Calculated properties

CdGa2GeN4 (I-42m)
functional: vdW-DF2
unit-cell volume (16 atoms): 215.6 Å³

Cr7V (P4/mmm)
functional: PET-OMat-S (machine-learned potential)
unit cell volume: 93.80 Å³
number of atoms in the cell: 8

CaFe2O4-type strontium yttrium oxide
functional: r²SCAN
cell volume (28 atoms): 409.4 Å³

Al2CuRu (Cmmm)
functional: r²SCAN
cell volume (16 atoms): 209.0 Å³
volume per atom: 13.06 Å³

CaNSr (P2/m)
functional: PET-OMat-S (machine-learned potential)
unit cell volume (6 atoms): 160.8 Å³

MgMn4O22Si8 (P1)
functional: r2SCAN+U
volume of the unit cell (Z = 1): 419.3 Å³

InLa2Ni9 (Cmmm)
functional: r²SCAN
unit-cell volume (24 atoms): 357.8 Å³

As2F4HfPr2 (P-3m1)
functional: r²SCAN
volume of the conventional unit cell: 155.4 Å³
number of formula units Z: 1

BaYAg2 (P4/mmm)
functional: SCAN+rVV10
cell volume V (Z = 1): 109.8 Å³

O4TiV (P21/c)
functional: PET-OMat-S (machine-learned potential)
unit-cell volume: 126.0 Å³
number of formula units Z: 2

niobium gallium carbide MAX phase
functional: PBEsol
unit cell volume: 113.2 Å³
number of atoms in the cell: 8
volume per atom: 14.15 Å³

Mg2N4SiZn2 (Cmcm)
functional: r²SCAN
cell volume V: 392.0 Å³
number of atoms in the cell: 36

CdO3Zn2 (Cm)
functional: PBE
unit cell volume: 329.6 Å³
number of formula units Z: 4

NiPt3 (Pmmm)
functional: PET-OMat-S (machine-learned potential)
conventional cell volume (Z = 1): 58.19 Å³
volume per atom: 14.55 Å³

AcTe (P63/mmc)
functional: r²SCAN
unit cell volume: 304.6 Å³
number of formula units Z: 4

YMn2Ge2 (I4/mmm)
functional: r²SCAN
cell volume V: 180.8 Å³
number of formula units Z: 2
volume per atom: 18.08 Å³

CaLaAl3O7 (P21)
functional: HSE06
volume of the conventional unit cell (24 atoms): 314.2 Å³

Na5NiO2S (P4/mmm)
functional: PBEsol
cell volume: 165.8 Å³
number of atoms in the cell: 9

Co4PtTi (F-43m)
functional: PBEsol
unit cell volume: 285.1 Å³
number of formula units Z: 4

In3Lu (Pm-3m)
functional: PET-OMat-S (machine-learned potential)
unit cell volume: 98.99 Å³
number of atoms in the cell: 4

D019 Fe3Ge
functional: MACE-MPA-0 (machine-learned potential)
unit cell volume: 96.68 Å³
number of formula units Z: 2
volume per atom: 12.09 Å³

Ni3AlZn2Ga (C2/m)
functional: r²SCAN
cell volume: 182.0 Å³
number of atoms in the cell: 14

CdTe2Zn (P-4m2)
functional: PET-OMat-S (machine-learned potential)
unit cell volume: 131.3 Å³
number of atoms in the cell: 4

YInCO (P63mc)
functional: HSE06
unit cell volume: 124.3 Å³
number of atoms in the cell: 8